We ran mBJ on InBiCl6 [P312] and found that its mean electron effective mass is 1.92 m_e.